compound  space group  theory  result
Ca2Au4ZnGa3  P-4m2  r2SCAN meta-GGA  electrons per atom (filled shells, Ga 4p) 2.7; band centre from the Fermi level (filled shells, Ga 4p) -3.12 eV
Li3TiV2O6  P-1, No. 2  r2SCAN+U  electrons per atom (filled shells, Ti 3d) 2.0; band centre from the valence band top (filled shells, Ti 3d) -5.96 eV; electrons per atom (filled shells, V 3d) 3.4; band centre from the valence band top (filled shells, V 3d) -2.18 eV; electrons per atom (filled shells, O 2p) 5.1; band centre from the valence band top (filled shells, O 2p) -5.03 eV
Sc6SbAs2Te3  C2/m, No. 12  r2SCAN meta-GGA  electrons per atom (filled shells, Sc 3d) 1.9; band centre from the Fermi level (filled shells, Sc 3d) -2.82 eV; electrons per atom (filled shells, Sb 5s) 1.6; band centre from the Fermi level (filled shells, Sb 5s) -10.02 eV; electrons per atom (filled shells, Sb 5p) 4.0; band centre from the Fermi level (filled shells, Sb 5p) -3.05 eV
LaCo3B  Imma  r2SCAN meta-GGA  electrons per atom (filled shells, B 2p) 2.8; band centre from the Fermi level (filled shells, B 2p) -3.84 eV
HfNb3(PO4)6  R3, No. 146  r2SCAN meta-GGA  electrons per atom (filled shells, Hf 5d) 1.6; band centre from the valence band top (filled shells, Hf 5d) -7.26 eV; electrons per atom (filled shells, Nb 4d) 2.4; band centre from the valence band top (filled shells, Nb 4d) -7.15 eV; electrons per atom (filled shells, P 3p) 1.0; band centre from the valence band top (filled shells, P 3p) -8.62 eV
Ba2NbVO6  I4/mmm, No. 139  r2SCAN+U  electrons per atom (filled shells, O 2p) 5.1; band centre from the valence band top (filled shells, O 2p) -3.48 eV
Ag2Sn  C2/m, No. 12  r2SCAN meta-GGA  electrons per atom (filled shells, Ag 4d) 9.8; band centre from the Fermi level (filled shells, Ag 4d) -5.11 eV; electrons per atom (filled shells, Sn 5s) 1.7; band centre from the Fermi level (filled shells, Sn 5s) -7.25 eV; electrons per atom (filled shells, Sn 5p) 3.0; band centre from the Fermi level (filled shells, Sn 5p) -3.40 eV
La4CoSi  P-1, No. 2  r2SCAN meta-GGA  electrons per atom (filled shells, Si 3p) 2.9; band centre from the Fermi level (filled shells, Si 3p) -1.72 eV
LaAlGe  P63/mmc, No. 194  r2SCAN meta-GGA  electrons per atom (filled shells, La 5d) 2.3; band centre from the Fermi level (filled shells, La 5d) -2.17 eV; electrons per atom (filled shells, La 4f) 0.1; band centre from the Fermi level (filled shells, La 4f) -1.94 eV; electrons per atom (filled shells, Al 3p) 2.0; band centre from the Fermi level (filled shells, Al 3p) -3.58 eV
LiWO3  C2/m, No. 12  r2SCAN+U  electrons per atom (filled shells, W 5d) 3.3; band centre from the valence band top (filled shells, W 5d) -4.73 eV; electrons per atom (filled shells, O 2p) 4.9; band centre from the valence band top (filled shells, O 2p) -3.99 eV
Y3RhPt2Zn2In  Amm2, No. 38  r2SCAN meta-GGA  electrons per atom (filled shells, Y 4d) 2.1; band centre from the Fermi level (filled shells, Y 4d) -2.70 eV; electrons per atom (filled shells, Rh 4d) 8.6; band centre from the Fermi level (filled shells, Rh 4d) -2.29 eV; electrons per atom (filled shells, Pt 5d) 9.1; band centre from the Fermi level (filled shells, Pt 5d) -3.55 eV
In  I41/acd, No. 142  r2SCAN meta-GGA  electrons per atom (filled shells, In 5s) 1.2; band centre from the Fermi level (filled shells, In 5s) -4.91 eV; electrons per atom (filled shells, In 5p) 1.8; band centre from the Fermi level (filled shells, In 5p) -3.27 eV
Na5AuO3  C2/m, No. 12  r2SCAN meta-GGA  electrons per atom (filled shells, Au 5d) 9.4; band centre from the valence band top (filled shells, Au 5d) -3.17 eV; electrons per atom (filled shells, O 2p) 5.3; band centre from the valence band top (filled shells, O 2p) -1.32 eV
Ca2CmNbO6  Pc  r2SCAN meta-GGA  electrons per atom (filled shells, Cm 6d) 1.2; band centre from the valence band top (filled shells, Cm 6d) -2.81 eV; electrons per atom (filled shells, Cm 5f) 7.1; band centre from the valence band top (filled shells, Cm 5f) -0.68 eV; electrons per atom (filled shells, Nb 4d) 2.5; band centre from the valence band top (filled shells, Nb 4d) -3.81 eV
BaCaGa2Al2  P-3m1, No. 164  r2SCAN meta-GGA  electrons per atom (filled shells, Al 3p) 2.4; band centre from the Fermi level (filled shells, Al 3p) -2.26 eV
SnMoO2  P2/c, No. 13  r2SCAN+U+rVV10  electrons per atom (filled shells, Sn 5s) 1.5; band centre from the Fermi level (filled shells, Sn 5s) -6.43 eV; electrons per atom (filled shells, Sn 5p) 1.8; band centre from the Fermi level (filled shells, Sn 5p) -4.12 eV; electrons per atom (filled shells, Mo 4d) 4.1; band centre from the Fermi level (filled shells, Mo 4d) -3.63 eV
Ti3Zn5  I4/mmm, No. 139  r2SCAN meta-GGA  electrons per atom (filled shells, Ti 3d) 3.3; band centre from the Fermi level (filled shells, Ti 3d) -1.59 eV; electrons per atom (filled shells, Zn 3d) 9.9; band centre from the Fermi level (filled shells, Zn 3d) -7.51 eV
Ca2Au2Sn  Immm, No. 71  r2SCAN meta-GGA  electrons per atom (filled shells, Au 5d) 9.8; band centre from the Fermi level (filled shells, Au 5d) -4.92 eV; electrons per atom (filled shells, Sn 5s) 1.7; band centre from the Fermi level (filled shells, Sn 5s) -7.33 eV; electrons per atom (filled shells, Sn 5p) 3.8; band centre from the Fermi level (filled shells, Sn 5p) -2.34 eV
C6H18FeHgN4Sb2Se5  P-1  r2SCAN+rVV10  electrons per atom (filled shells, Fe 3d) 6.3; band centre from the valence band top (filled shells, Fe 3d) -2.93 eV; electrons per atom (filled shells, Sb 5s) 1.8; band centre from the valence band top (filled shells, Sb 5s) -9.03 eV; electrons per atom (filled shells, Sb 5p) 2.3; band centre from the valence band top (filled shells, Sb 5p) -3.58 eV
La2Pd2Cu  Immm  r2SCAN meta-GGA  electrons per atom (filled shells, La 5d) 2.2; band centre from the Fermi level (filled shells, La 5d) -2.22 eV; electrons per atom (filled shells, La 4f) 0.2; band centre from the Fermi level (filled shells, La 4f) -2.29 eV; electrons per atom (filled shells, Pd 4d) 9.2; band centre from the Fermi level (filled shells, Pd 4d) -3.42 eV
LiMnP2O7  C2, No. 5  r2SCAN+U  electrons per atom (filled shells, Mn 3d) 4.8; band centre from the valence band top (filled shells, Mn 3d) -3.45 eV; electrons per atom (filled shells, P 3p) 1.1; band centre from the valence band top (filled shells, P 3p) -5.91 eV; electrons per atom (filled shells, O 2p) 5.1; band centre from the valence band top (filled shells, O 2p) -3.44 eV
AgHg6F12  R-3, No. 148  r2SCAN meta-GGA  electrons per atom (filled shells, Ag 4d) 9.9; band centre from the Fermi level (filled shells, Ag 4d) -1.67 eV; electrons per atom (filled shells, Hg 5d) 9.9; band centre from the Fermi level (filled shells, Hg 5d) -6.17 eV; electrons per atom (filled shells, F 2p) 5.7; band centre from the Fermi level (filled shells, F 2p) -5.06 eV
ZrVIr  Imma  r2SCAN meta-GGA  electrons per atom (filled shells, Zr 4d) 3.1; band centre from the Fermi level (filled shells, Zr 4d) -2.33 eV; electrons per atom (filled shells, V 3d) 3.9; band centre from the Fermi level (filled shells, V 3d) -1.87 eV; electrons per atom (filled shells, Ir 5d) 7.9; band centre from the Fermi level (filled shells, Ir 5d) -3.67 eV
Hf2Cd  I4/mmm, No. 139  r2SCAN meta-GGA  electrons per atom (filled shells, Hf 5d) 3.2; band centre from the Fermi level (filled shells, Hf 5d) -1.72 eV; electrons per atom (filled shells, Cd 4d) 9.9; band centre from the Fermi level (filled shells, Cd 4d) -8.98 eV